First-principles data

[r²SCAN] MoRhV2 (No. 123): DOS at the Fermi level = 0.91 per eV per atom
[r²SCAN] Ba2Cu2Sn (No. 15): DOS at the Fermi level = 0.091 per eV per atom
[r²SCAN] AsLaPt3 (No. 129): DOS at the Fermi level = 0.36 per eV per atom
[r²SCAN] CLaMn2Si (No. 63): DOS at the Fermi level = 0.40 per eV per atom
[r²SCAN] Y2Ru5Ga9 (I4/mmm): DOS at the Fermi level = 0.18 per eV per atom
[r²SCAN] In2IrMg6 (No. 71): DOS at the Fermi level = 0.37 per eV per atom
[r²SCAN] AsHf4Ni (No. 97): DOS at the Fermi level = 1.04 per eV per atom
[r²SCAN] In2La6RhRu (No. 148): DOS at the Fermi level = 0.53 per eV per atom
[r2SCAN+rVV10] MnZrSe4 (C2/m): DOS at the Fermi level = 0.22 per eV per atom
[r2SCAN+rVV10] Co2TaS3 (P21/m): DOS at the Fermi level = 0.028 per eV per atom
[r²SCAN] Al3Ni2Sr (No. 63): DOS at the Fermi level = 0.44 per eV per atom
[r²SCAN] CLu2Te (No. 194): DOS at the Fermi level = 0.12 per eV per atom
[r²SCAN] InNTi3 (No. 221): DOS at the Fermi level = 0.43 per eV per atom
[r²SCAN] CGaNbSc (No. 187): DOS at the Fermi level = 0.32 per eV per atom
[r²SCAN] GaRh5Zr2 (No. 55): DOS at the Fermi level = 0.55 per eV per atom
[r²SCAN] Mo4Zr3 (No. 139): DOS at the Fermi level = 0.86 per eV per atom
[r²SCAN] Y2Cu3Zn5 (P-4m2): DOS at the Fermi level = 0.52 per eV per atom
[r²SCAN] Ta4Fe4Si7 (I4/mmm): DOS at the Fermi level = 0.45 per eV per atom
[r2SCAN+rVV10] Cl15RuZr6 (No. 229): DOS at the Fermi level = 0.41 per eV per atom
[r²SCAN] Mg6Ni7Al16 (Fm-3m): DOS at the Fermi level = 0.29 per eV per atom
[r²SCAN] Ce4N2S3 (No. 12): DOS at the Fermi level = 0.65 per eV per atom
[r²SCAN] Ag3Au8Sr3 (No. 71): DOS at the Fermi level = 0.27 per eV per atom
[r²SCAN] Zr2Ti3Ge4 (P21/c): DOS at the Fermi level = 0.61 per eV per atom
[r²SCAN] Pd4RhSn3Sr2 (No. 115): DOS at the Fermi level = 0.74 per eV per atom